DFT results

r²SCAN predicts that HoTiSi (P4/nmm) has a site-projected moment m(Ho), neglecting 4f moments of -0.14 Bohr magnetons and a site-projected moment m(Ti), neglecting 4f moments of 0.68 Bohr magnetons.
r2SCAN+U gives Bi2NiO6 (P42/mnm) a u_rms,∥c(Bi, 298 K) of 0.054 Å, a 298 K rms displacement ⟨u_⊥c²⟩^(1/2) of bismuth atoms of 0.064 Å, a u_rms,∥c(Ni, 298 K) of 0.060 Å, a 298 K rms displacement ⟨u_⊥c²⟩^(1/2) of nickel atoms of 0.072 Å, a u_rms,∥c(O, 298 K) of 0.071 Å and a 298 K rms displacement ⟨u_⊥c²⟩^(1/2) of oxygen atoms of 0.098 Å.
r²SCAN gives TiFeNi2 (P4/mmm) an interband contribution to ε_2 at 3 eV of 23 and an interband contribution to ε_2 at 5 eV of 8.9.
r2SCAN with HSE06 band edges gives a magnesium substitutional on copper in stannite Cu2ZnGeSe4 a (+/0) CTL above the VBM of 0.80 eV and a (+/0) CTL below the CBM of 0.01 eV.
HSE predicts that the (010) surface plane of CdAs2 (P21/c) (8.0 Å thick layer) has a surface ionization potential (IP) of 4.92 eV.
r²SCAN predicts that Mg6S4SeTe (Cm) has a mean atomic volume of 24.9 Å3/atom.
r²SCAN gives La2NiCu3Ge4 (P-4m2) a lanthanum 5d density of states at the Fermi energy per eV per lanthanum atom of 0.59, a lanthanum 4f density of states at the Fermi energy per eV per lanthanum atom of 0.090, a nickel 3d density of states at the Fermi energy per eV per nickel atom of 0.80, a copper 3d density of states at the Fermi energy per eV per copper atom of 0.13, a germanium 4s density of states at the Fermi energy per eV per germanium atom of 0.045 and a germanium 4p density of states at the Fermi energy per eV per germanium atom of 0.37.
r2SCAN + spin-orbit coupling gives full-Heusler MnCo2As a m_L(Mn) with spins along the a direction of 0.011 Bohr magnetons and a m_L(Co) with spins along the a direction of 0.030 Bohr magnetons.
r²SCAN gives Na2AuAs (Cmcm) a mass per unit volume of 5.88 g/cm³, an energy above the lowest-energy combination of other phases of -76 meV per atom and an E_coh of 2.70 eV atom⁻¹.
r2SCAN with HSE06 band edges gives N on S's site in SrS2 (I4/mcm) (in the growth that favours it most) a formation energy E_f of the defect with charge +1 for a Fermi level at the top of the valence band of 3.64 eV, a formation energy E_f of the defect with charge 0 for a Fermi level at the top of the valence band of 4.08 eV and a formation energy E_f of the defect with charge -1 for a Fermi level at the top of the valence band of 5.13 eV.
DD-RSH-CAM predicts that wolframite-type InTaO4 ((010)-plane biaxial strain: -2%) has a calculated minimum direct band gap of 6.595 eV and a median photon energy of the optical transitions of 11.28 eV.
r2SCAN+rVV10 predicts that Gd3AlO (Pm-3m) has a largest site-resolved magnetic moment of 7.01 Bohr magnetons, a saturation magnetization of 0.00 T, a spin polarization ratio at the Fermi energy (absolute value) of 0.00 % and a lowest energy among non-FM spin configurations, referenced to FM of -19 meV per magnetic atom.
TASK gives Mg2In3GaO8 (R-3m) (-1.2% biaxial strain in the (11-20) plane) a calculated minimum direct band gap of 3.955 eV.
G0W0 and the Bethe-Salpeter equation, for the lowest exciton, which may be dark or indirect gives orthorhombic CaSiN2 (r2SCAN-optimized structure) a calculated E_g^opt of 4.91 eV. In experiments on it, the optical gap is 4.16 eV (orthorhombic, approximate value, diffuse reflection spectrum).
r2SCAN+rVV10 shifted to the HSE06 gap predicts that CdInPuBr6 (P-31c) has a static index of refraction (electronic only) of 1.93, an electronic part of the relative permittivity (ε_el) of 3.73, a refractive index n (λ = 589 nm) of 1.99, a birefringence Δn at long wavelengths of 0.020, an optical birefringence at 589 nm of 0.021 and a lowest photon energy with direct absorption coefficient α_dir ≥ 1 μm⁻¹ of 2.77 eV.
r²SCAN gives Pd14AuGe (Amm2) a mean atomic volume of 15.1 Å3/atom.
r2SCAN+rVV10 predicts that C10H6Cl4CuF2N2 (P-1) has a heat of formation of -0.29 eV atom⁻¹.
r²SCAN gives Ta3Re2C3 (I4/mmm) a mass per unit volume of 16.35 g/cm³, an E_coh of 8.29 eV atom⁻¹ and a DOS at E_F of 0.228 per eV per atom.
HSE predicts that the (100) surface plane of Ni5Al3 (Pbam) (4.9 Å thick layer) has a DOS near E_F (about ±0.2 eV) of 0.466 states/eV per atom.
r2SCAN+rVV10 gives PuP2S6 (P42/m) a calculated E_g^dir of 0.67 eV and a calculated fundamental gap including spin–orbit effects of 0.69 eV.
r2SCAN+rVV10 predicts that TaNi5Bi2 (I4/mmm) has a mean atomic volume of 16.3 Å3/atom.
r²SCAN gives Mg4Ag5 (P63/mcm) a real dielectric function ε_1(633 nm) of -18 and an ε″(633 nm) of 14.
r2SCAN with HSE06 band edges predicts that a chlorine substitutional on oxygen in monoclinic WO3 (P21/c) (4e site (0.22, 0.04, 0.51)) (remark: further charges may be stable) has a (+/0) CTL above the VBM of 2.90 eV and a (+/0) CTL below the CBM of 0.00 eV.
r²SCAN predicts that Ti3Mo (Fm-3m) has a largest site-resolved magnetic moment of 1.08 Bohr magnetons, a saturation magnetization of 0.47 T and a spin polarization ratio at the Fermi energy (absolute value) of 18 %.
GGA-PBEsol gives Hf3CN2 (C2/m) a mean atomic volume of 11.6 Å3/atom.
r2SCAN+U gives PbNi(SeO4)2 (R-3) an electron effective mass of 0.69 m_e.
r²SCAN gives Sc2TiNi3 (Immm) a shear modulus of 43.3 GPa, a Young's modulus E of 116 GPa, a negative ratio of transverse to axial strain of 0.34, a mass per unit volume of 5.71 g/cm³, a K of 123 GPa and a universal anisotropy factor A_U of 0.90.
r²SCAN gives Y3Au2Zn9 (Immm) an interband contribution to ε_2 at 0.5 eV of 85, an interband contribution to ε_2 at 0.75 eV of 62, an interband contribution to ε_2 at 1 eV of 48, an interband contribution to ε_2 at 1.25 eV of 36, an interband contribution to ε_2 at 1.5 eV of 27 and an interband contribution to ε_2 at 2 eV of 19.
r2SCAN+U gives BaTi8O16 (P-1) a compression modulus of 129 GPa.
r2SCAN + spin-orbit coupling gives electron carriers in CaPtP (Pmc21) (remark: The undoped crystal's own electrons and holes change the coefficient by 10 μV/K or more up to 10²⁰ per cm³ at 300 K, up to 10²⁰ at 600 K and up to 10²¹ at 900 K, and the second set's often at heavier doping and lower temperature too. Those values hang on the overlap, and on giving electrons and holes the same relaxation time. r2SCAN can close a real gap. HSE06 gives these bands no gap) a (S²σ/τ)_max at T = 300 K of 7.9 ×10¹⁰ W/(m K² s), a (S²σ/τ)_max at T = 600 K of 24 ×10¹⁰ W/(m K² s) and a (S²σ/τ)_max at T = 900 K of 34 ×10¹⁰ W/(m K² s).
r2SCAN+rVV10 gives MgHgSe2 (Pmn21) (at 300 K) a median v_g (heat carriers, highest-κ direction) of 1.4 km/s and a κ-weighted median phonon lifetime for transport along the most conductive direction of 3.6 ps.
r2SCAN+rVV10 gives ThGe (100) [Fm-3m] on top of HfPdSn (110) [F-43m] a shortest nearest-neighbor distance across the interface of 2.68 Å and an interfacial dipole shift of -0.47 eV.